## AlAgSe2 (P-4m2)
DFT (LDA) results
remark: doubtful: it includes the strain energy of another functional's geometry
energy relative to the I-42d phase: 33.09 meV/atom